Calculated properties

crystal  space group  case  theory  E_vac − E_CBM [eV]
SnLa2S5(100) surface  #55  terminated by S over S and La, from the bulk band edges  r2SCAN meta-GGA  5.6
LuNaP2S6(011) surface  #2  terminated by S over Na, from the bulk band edges  r2SCAN meta-GGA  3.2